Calculated properties

## triclinic La4Ni3PtO10 (space group No. 2)
PBEsol results
remark: doubtful
unit cell volume (18 atoms): 225.8 Å³

## LiPd6Cd (space group P4/mmm)
PET-OMat-S (machine-learned potential) results
unit cell volume (Z = 1): 124.4 Å³

## HfTiGe2Si2 (space group F222)
PBEsol results
unit cell volume: 376.1 Å³
number of atoms in the cell: 24
volume per atom: 15.67 Å³

## orthorhombic Cu48AlSn15 (space group No. 42)
r²SCAN results
unit cell volume (Z = 4): 3566 Å³

## FeSi-type OsSi (space group P213)
PET-OMat-S (machine-learned potential) results
unit cell volume (8 atoms): 110.2 Å³

## tetragonal BaPdAlSi2 (space group No. 119)
r2SCAN+rVV10 results
unit cell volume (10 atoms): 199.4 Å³

## tetragonal Li2Mn3CuP3 (space group No. 115)
r²SCAN results
unit cell volume (Z = 2): 279.4 Å³
volume per atom: 15.52 Å³

## monoclinic sodium nickelate
r2SCAN+U results
unit cell volume: 78.64 Å³
number of atoms in the cell: 8

## orthorhombic Ti6CrMnIr4 (space group No. 38)
HSE06 results
unit cell volume (24 atoms): 340.1 Å³
volume per atom: 14.17 Å³

## hexagonal ScFeGe (space group No. 189)
SevenNet-0 (machine-learned potential) results
unit cell volume (Z = 3): 143.9 Å³
volume per atom: 15.99 Å³

## hexagonal Cs2NaAs (space group No. 194)
r2SCAN+rVV10 results
unit cell volume (Z = 2): 312.0 Å³
volume per atom: 39.00 Å³

## tetragonal Hf4MoGe3 (space group No. 140)
HSE06 results
unit cell volume: 572.7 Å³
number of atoms in the cell: 32

## rhombohedral Co6Cu (space group No. 166)
MEAM (force field) results
unit cell volume (hexagonal axes, 21 atoms): 235.2 Å³

## triclinic Li2V5O12 (space group No. 1)
r2SCAN+U results
unit cell volume (Z = 1): 263.5 Å³

## monoclinic Ni3Pt2 (space group No. 6)
r²SCAN results
unit cell volume: 127.8 Å³
number of formula units Z: 2

## Ta5Ru (space group Cmmm)
PBEsol results
unit cell volume: 201.7 Å³
number of atoms in the cell: 12

## NaYSeTe (space group R3m)
PET-MAD-S 1.6 (machine-learned potential) results
unit cell volume (hexagonal axes): 341.2 Å³
number of atoms in the cell: 12

## α-niobium subcarbide (space group No. 62)
LAK results
unit cell volume (12 atoms): 173.4 Å³
volume per atom: 14.45 Å³

## VPd2Au (space group P4/mmm)
HISS results
unit cell volume (4 atoms): 60.05 Å³
volume per atom: 15.01 Å³

## cubic AgAl7 (space group No. 225)
EAM (force field) results
unit cell volume: 532.8 Å³
number of atoms in the cell: 32

## Ca3Ga2Ge3 (space group Pnma)
r²SCAN results
unit cell volume (32 atoms): 721.0 Å³

## rhombohedral Ca3Mg2Bi2Te2 (space group No. 166)
r²SCAN results
unit cell volume (hexagonal axes, Z = 3): 843.5 Å³

## SiTe (space group P213)
r2SCAN+rVV10 results
unit cell volume (8 atoms): 200.9 Å³

## cubic LaPd4Zn (space group No. 216)
PET-OMAD-S (machine-learned potential) results
unit cell volume: 425.8 Å³
number of formula units Z: 4